DFT results

| formula | space group | theory | remark | result |
|---|---|---|---|---|
| Rb4OsO4 | C2/m | GGA-PBEsol | - | unit cell volume 379.9 Å³; number of formula units Z 2 |
| B2AsN | R3m | GFN1-xTB (tight binding) | - | unit cell volume (hexagonal axes, 24 atoms) 230.9 Å³ |
| BiOsSe | P21/c | r²SCAN | - | unit cell volume 256.7 Å³; number of formula units Z 4 |
| TaMo3Au2 | Amm2 | EAM (force field) | doubtful: it relaxed to a cell whose proportions differ from the given one's by over 8% | unit cell volume (Z = 2) 201.3 Å³; volume per atom 16.78 Å³ |
| MgYScAl | #216 | PET-OMAD-S (machine-learned potential) | - | unit cell volume (16 atoms) 356.0 Å³ |
| AgZn2 | Fd-3m | r²SCAN | - | unit cell volume (Z = 8) 359.5 Å³ |
| Mg2VB5 | #63 | r²SCAN | - | unit cell volume 295.0 Å³; number of atoms in the cell 32; volume per atom 9.220 Å³ |
| YFeSi2 | #12 | r²SCAN+rVV10 | - | unit cell volume 128.8 Å³; number of atoms in the cell 8 |
| ordered Sn0.1Ge0.9 | #82 | r²SCAN | - | unit cell volume 479.0 Å³; number of atoms in the cell 20 |
| NaBeSb | #194 | HSE | - | unit cell volume 138.4 Å³; number of formula units Z 2 |
| CaZnAl2 | #166 | HSE | - | unit cell volume (hexagonal axes) 268.7 Å³; number of atoms in the cell 12 |
| ordered ZnS0.5Se0.5 | #26 | MACE-MPA-0 (machine-learned potential) | - | unit cell volume 176.1 Å³; number of atoms in the cell 8; volume per atom 22.01 Å³ |